AgCuHgSnSe4 [I-4, tetragonal]
functional: r2SCAN+rVV10
energy above the convex hull: 23 meV/atom
atomisation energy per atom: 3.07 eV/atom
total DOS at the Fermi energy: 0.006 per eV per atom
Sommerfeld constant without mass enhancement: 0.120 mJ/(mol K²)
mass per unit volume: 6.46 g/cm³
ΔEf with SOC: -0.283 eV/atom

VRu3 [P6_3/mmc, hexagonal]
functional: r2SCAN
energy above the convex hull: 71 meV/atom
atomisation energy per atom: 6.01 eV/atom
total DOS at the Fermi energy: 1.25 per eV per atom
Sommerfeld constant without mass enhancement: 11.80 mJ/(mol K²)
mass per unit volume: 10.94 g/cm³

Ca4PuZr3N8 [R-3m, rhombohedral]
functional: r2SCAN
energy above the convex hull: 8 meV/atom
atomisation energy per atom: 5.86 eV/atom
total DOS at the Fermi energy: 0.006 per eV per atom
Sommerfeld constant without mass enhancement: 0.21 mJ/(mol K²)
mass per unit volume: 5.98 g/cm³
ΔEf with SOC: -1.688 eV/atom

Zr3TaC4 [Pm-3m, cubic]
functional: r2SCAN
energy above the convex hull: 26 meV/atom
atomisation energy per atom: 7.87 eV/atom
total DOS at the Fermi energy: 0.20 per eV per atom
Sommerfeld constant without mass enhancement: 3.76 mJ/(mol K²)
mass per unit volume: 8.35 g/cm³
ΔEf with SOC: -0.932 eV/atom